formula & space group & case & method & remark & result \\
\hline
CaLa2PtO6 & P21/c & holes & HSE06 + spin-orbit coupling & The holes are so heavy that they may hop rather than move in bands, which the calculation assumes & Seebeck coefficient (1e+18 cm⁻³ doping, 600 K) 780 μV/K; Seebeck coefficient (1e+19 cm⁻³ doping, 600 K) 582 μV/K; Seebeck coefficient (1e+20 cm⁻³ doping, 600 K) 384 μV/K; Seebeck coefficient (1e+21 cm⁻³ doping, 600 K) 191 μV/K \\
Be$_{4}$O$_{7}$Te & F$\bar{4}$3m & negative charge carriers (e⁻) & r2SCAN + spin-orbit coupling & - & Seebeck coefficient (1e+18 cm⁻³ doping, 600 K) -446 μV/K; Seebeck coefficient (1e+19 cm⁻³ doping, 600 K) -252 μV/K; Seebeck coefficient (1e+20 cm⁻³ doping, 600 K) -93 μV/K \\
beta-O$_{2}$Sb & C2/c & hole transport & HSE06 + spin-orbit coupling & - & Seebeck coefficient (1e+18 cm⁻³ doping, 600 K) 713 μV/K; Seebeck coefficient (1e+19 cm⁻³ doping, 600 K) 515 μV/K; Seebeck coefficient (1e+20 cm⁻³ doping, 600 K) 318 μV/K; Seebeck coefficient (1e+21 cm⁻³ doping, 600 K) 137 μV/K \\
ordered Cs$_{0.4}$Li$_{0.6}$I & C2/m & hole transport & r2SCAN + spin-orbit coupling & - & Seebeck coefficient (1e+18 cm⁻³ doping, 600 K) 627 μV/K; Seebeck coefficient (1e+19 cm⁻³ doping, 600 K) 429 μV/K; Seebeck coefficient (1e+20 cm⁻³ doping, 600 K) 239 μV/K; Seebeck coefficient (1e+21 cm⁻³ doping, 600 K) 86 μV/K \\
Na$_{2}$O$_{7}$S$_{2}$ & P$\bar{1}$ & hole transport & r2SCAN + spin-orbit coupling & The holes are so heavy that they may hop rather than move in bands, which the calculation assumes & Seebeck coefficient (1e+18 cm⁻³ doping, 600 K) 778 μV/K; Seebeck coefficient (1e+19 cm⁻³ doping, 600 K) 580 μV/K; Seebeck coefficient (1e+20 cm⁻³ doping, 600 K) 381 μV/K; Seebeck coefficient (1e+21 cm⁻³ doping, 600 K) 182 μV/K \\
Sc2In4O9 & P-3c1 & electrons & HSE06 + spin-orbit coupling & - & Seebeck coefficient (1e+18 cm⁻³ doping, 600 K) -440 μV/K; Seebeck coefficient (1e+19 cm⁻³ doping, 600 K) -247 μV/K; Seebeck coefficient (1e+20 cm⁻³ doping, 600 K) -92 μV/K \\
Ag$_{2}$BInSe$_{4}$ & I$\bar{4}$ & negative charge carriers (e⁻) & HSE06 + spin-orbit coupling & - & Seebeck coefficient (1e+18 cm⁻³ doping, 600 K) -329 μV/K; Seebeck coefficient (1e+19 cm⁻³ doping, 600 K) -151 μV/K; Seebeck coefficient (1e+20 cm⁻³ doping, 600 K) -46 μV/K \\
BaGaAlSe4 & P4/nbm & holes & HSE06 + spin-orbit coupling & - & Seebeck coefficient (1e+18 cm⁻³ doping, 600 K) 652 μV/K; Seebeck coefficient (1e+19 cm⁻³ doping, 600 K) 454 μV/K; Seebeck coefficient (1e+20 cm⁻³ doping, 600 K) 263 μV/K; Seebeck coefficient (1e+21 cm⁻³ doping, 600 K) 95 μV/K \\
Cl$_{3}$CsPd & Ibam & hole transport & HSE06 + spin-orbit coupling & The holes are so heavy that they may hop rather than move in bands, which the calculation assumes & Seebeck coefficient (1e+18 cm⁻³ doping, 600 K) 770 μV/K; Seebeck coefficient (1e+19 cm⁻³ doping, 600 K) 571 μV/K; Seebeck coefficient (1e+20 cm⁻³ doping, 600 K) 373 μV/K; Seebeck coefficient (1e+21 cm⁻³ doping, 600 K) 178 μV/K \\
K2PdAs2 & Cmcm & holes & HSE06 + spin-orbit coupling & - & Seebeck coefficient (1e+18 cm⁻³ doping, 600 K) 733 μV/K; Seebeck coefficient (1e+19 cm⁻³ doping, 600 K) 535 μV/K; Seebeck coefficient (1e+20 cm⁻³ doping, 600 K) 336 μV/K; Seebeck coefficient (1e+21 cm⁻³ doping, 600 K) 138 μV/K \\
WO2F2 & Pmc21 & electrons & r2SCAN + spin-orbit coupling & - & Seebeck coefficient (1e+18 cm⁻³ doping, 600 K) -615 μV/K; Seebeck coefficient (1e+19 cm⁻³ doping, 600 K) -417 μV/K; Seebeck coefficient (1e+20 cm⁻³ doping, 600 K) -219 μV/K; Seebeck coefficient (1e+21 cm⁻³ doping, 600 K) -49 μV/K \\
O$_{6}$SrTa$_{2}$ & P$\bar{3}$1m & hole transport & r2SCAN + spin-orbit coupling & - & Seebeck coefficient (1e+18 cm⁻³ doping, 600 K) 814 μV/K; Seebeck coefficient (1e+19 cm⁻³ doping, 600 K) 616 μV/K; Seebeck coefficient (1e+20 cm⁻³ doping, 600 K) 418 μV/K; Seebeck coefficient (1e+21 cm⁻³ doping, 600 K) 222 μV/K \\